DFT results

When Co3Pt2Mn2 (I4/mmm) is calculated with PET-OMat-S (machine-learned potential), the unit cell volume (Z = 2) is 171.1 Å³ and the volume per atom is 12.22 Å³.
We ran DFT-r2SCAN on Cu3Ta4O12 (R3c) and found that its unit cell volume (hexagonal axes) is 1304 Å³ and its number of atoms in the cell is 114.
When Al₂GaN₄Sc (P-42m) is calculated with DFT-r2SCAN, the unit cell volume is 93.18 Å³ and the number of atoms in the cell is 8.
We ran DFT-r2SCAN on Ag₄AlGa₃Se₈ (P1) and found that its unit cell volume (16 atoms) is 398.2 Å³.
When AlAu₂Ca (P6₃/mmc) is calculated with DFT-r2SCAN, the unit cell volume (8 atoms) is 166.1 Å³ and the volume per atom is 20.76 Å³.
We ran DFT-r2SCAN on LiBa2AlGe2 (Ibam) and found that its unit cell volume (24 atoms) is 649.7 Å³.
When AuCsPRb (Ama2) is calculated with DFT-r2SCAN, the unit cell volume is 534.6 Å³, the number of formula units Z is 4 and the volume per atom is 33.42 Å³.
When NbO₆Tc (P-42₁m) is calculated with r²SCAN+rVV10, the unit cell volume (Z = 2) is 191.4 Å³.
When V3W3Mo2 (Immm) is calculated with DFT-r2SCAN, the unit cell volume is 235.6 Å³, the number of formula units Z is 2 and the volume per atom is 14.73 Å³.
We ran DFT-r2SCAN on TaMoSi2P2 (P4mm) and found that its unit cell volume (Z = 1) is 87.94 Å³.
When PbS₃Se₂Zn₄ (Imm2) is calculated with DFT-PBEsol, the unit cell volume (Z = 2) is 458.1 Å³.
When Li2O (Pnma) is calculated with DFT-r2SCAN, the unit cell volume (12 atoms) is 90.72 Å³ and the volume per atom is 7.560 Å³.
When C₄SiTi₃ (P-43m) is calculated with PET-OMat-S (machine-learned potential), the unit cell volume (8 atoms) is 101.1 Å³.
When Zr2TeSe (Imma) is calculated with HSE06+D3(BJ), the unit cell volume (16 atoms) is 339.3 Å³.
When AgHoO₂ (R-3m) is calculated with DFT-r2SCAN, the unit cell volume (hexagonal axes) is 194.3 Å³ and the number of formula units Z is 3.
When Te₃ThTl₂ (C2/m) is calculated with r²SCAN+rVV10, the unit cell volume (24 atoms) is 885.1 Å³.
When α-CaF₂ is calculated with DFT-PBEsol, the unit cell volume (Z = 4) is 159.3 Å³.
We ran DFT-r2SCAN on La2CuSnO6 (P21/m) and found that its unit cell volume is 522.0 Å³ and its number of formula units Z is 4.
We ran WC on HfScSi (P6₃/mmc) and found that its unit cell volume is 108.8 Å³, its number of formula units Z is 2 and its volume per atom is 18.13 Å³.
When IrMoTaV (F-43m) is calculated with DFT-PBEsol, the unit cell volume is 238.3 Å³ and the number of formula units Z is 4.
When Ti (Fm-3m) is calculated with GFN1-xTB (tight binding), the unit cell volume (4 atoms) is 73.20 Å³ and the volume per atom is 18.30 Å³.
We ran PET-OMat-S (machine-learned potential) on Co2Cu3Ni3 (Pm) and found that its unit cell volume (Z = 1) is 89.16 Å³.
When SSn (R-3m) is calculated with HSE06+D3, the unit cell volume (hexagonal axes, 12 atoms) is 297.7 Å³.
When As₂Cd (I4₁22) is calculated with SevenNet-0 (machine-learned potential), the unit cell volume (Z = 4) is 313.9 Å³ and the volume per atom is 26.16 Å³.